When Tl3TaSe3S (#160) is calculated with r2SCAN+rVV10, the modulus of rigidity (G) is 7.9 GPa, the Young's modulus is 21.6 GPa, the Poisson's ratio is 0.36, the volumetric mass density is 7.38 g/cm^3, the B is 26.3 GPa and the elastic anisotropy (universal index) is 4.3. We ran r2SCAN+rVV10 on Ba4Tb2Cd3S10 (#36) and found that its modulus of rigidity (G) is 24.9 GPa, its Young's modulus is 64.4 GPa, its Poisson's ratio is 0.30, its volumetric mass density is 5.11 g/cm^3, its B is 52.0 GPa and its elastic anisotropy (universal index) is 0.38. When Sr8PtIn2 (#12) is calculated with r²SCAN, the modulus of rigidity (G) is 10.9 GPa, the Young's modulus is 27.9 GPa, the Poisson's ratio is 0.28, the volumetric mass density is 4.40 g/cm^3, the B is 21.0 GPa and the elastic anisotropy (universal index) is 0.93. When Ba3InAlSn2 (Imm2) is calculated with r²SCAN, the modulus of rigidity (G) is 21.0 GPa, the Young's modulus is 51.8 GPa, the Poisson's ratio is 0.23, the volumetric mass density is 5.04 g/cm^3, the B is 32.3 GPa and the elastic anisotropy (universal index) is 0.31. We ran r²SCAN on Ga2Se2S (#9) and found that its modulus of rigidity (G) is 22.5 GPa, its Young's modulus is 55.2 GPa, its Poisson's ratio is 0.23, its volumetric mass density is 4.49 g/cm^3, its B is 31.9 GPa and its elastic anisotropy (universal index) is 0.45. We ran r2SCAN+rVV10 on C8H20Br2N2 (#14) and found that its modulus of rigidity (G) is 8.7 GPa, its Young's modulus is 22.4 GPa, its Poisson's ratio is 0.29, its volumetric mass density is 1.87 g/cm^3, its B is 17.5 GPa and its elastic anisotropy (universal index) is 0.67. When ZnBeTe2 (P-4m2) is calculated with r2SCAN+rVV10, the modulus of rigidity (G) is 32.2 GPa, the Young's modulus is 81.2 GPa, the Poisson's ratio is 0.26, the volumetric mass density is 5.43 g/cm^3, the B is 56.5 GPa and the elastic anisotropy (universal index) is 0.48. We ran r2SCAN+rVV10 on Mg4CdSe5 (P3m1) and found that its modulus of rigidity (G) is 16 GPa and its Young's modulus is 44 GPa. When Sr3PtGa3 (#12) is calculated with r²SCAN, the modulus of rigidity (G) is 18.1 GPa, the Young's modulus is 47.4 GPa, the Poisson's ratio is 0.31, the volumetric mass density is 5.78 g/cm^3, the B is 40.7 GPa and the elastic anisotropy (universal index) is 0.81. When Sc2GaSi (P21/m) is calculated with r²SCAN, the modulus of rigidity (G) is 67.4 GPa, the Young's modulus is 163 GPa, the Poisson's ratio is 0.21, the volumetric mass density is 4.10 g/cm^3, the B is 94.4 GPa and the elastic anisotropy (universal index) is 0.39. We ran r²SCAN on kappa-phase Zr9Mo4O3 and found that its modulus of rigidity (G) is 72 GPa and its Young's modulus is 190 GPa. We ran r²SCAN on CuTa4Te4Se4 (#216) and found that its modulus of rigidity (G) is 17.9 GPa, its Young's modulus is 49.3 GPa, its Poisson's ratio is 0.38, its volumetric mass density is 8.38 g/cm^3, its B is 66.6 GPa and its elastic anisotropy (universal index) is 0.23.